Computed values

G0W0 from r2SCAN (with r2SCAN's spin-orbit coupling added) gives ZnGa₂GeN₄ [Pmn2₁, #31] a calculated lowest direct G₀W₀ quasiparticle gap including SOC of 3.48 eV and a calculated Eg,dir − Eg (G0W0+SOC) of 0.00 eV.

G0W0 from r2SCAN (with r2SCAN's spin-orbit coupling added) predicts that cubic RbCaF₃ has a calculated lowest direct G₀W₀ quasiparticle gap including SOC of 11.16 eV and a calculated Eg,dir − Eg (G0W0+SOC) of 0.13 eV.

G0W0 from r2SCAN predicts that ScAlCO [P6₃mc, #186] has a calculated lowest direct G₀W₀ quasiparticle gap including SOC of 3.76 eV and a calculated Eg,dir − Eg (G0W0+SOC) of 1.19 eV.

G0W0 from r2SCAN (with r2SCAN's spin-orbit coupling added) gives γ-In2Se3 [P61] a calculated lowest direct G₀W₀ quasiparticle gap including SOC of 2.17 eV and a calculated Eg,dir − Eg (G0W0+SOC) of 0.00 eV.

G0W0 from r2SCAN (with r2SCAN's spin-orbit coupling added) gives Y₂(O₂)₃ [R3̄c, #167] a calculated lowest direct G₀W₀ quasiparticle gap including SOC of 6.49 eV and a calculated Eg,dir − Eg (G0W0+SOC) of 0.09 eV.

G0W0 from r2SCAN (with r2SCAN's spin-orbit coupling added) gives ZnIn2SnO6 [R3] a calculated lowest direct G₀W₀ quasiparticle gap including SOC of 3.37 eV and a calculated Eg,dir − Eg (G0W0+SOC) of 0.05 eV.

G0W0 from r2SCAN (with r2SCAN's spin-orbit coupling added) predicts that CdAs₂ [Pna2₁, #33] has a calculated lowest direct G₀W₀ quasiparticle gap including SOC of 1.67 eV and a calculated Eg,dir − Eg (G0W0+SOC) of 0.02 eV.

G0W0 from r2SCAN (with r2SCAN's spin-orbit coupling added) gives HfSnS₃ [Pnma, #62] a calculated lowest direct G₀W₀ quasiparticle gap including SOC of 1.70 eV and a calculated Eg,dir − Eg (G0W0+SOC) of 0.01 eV.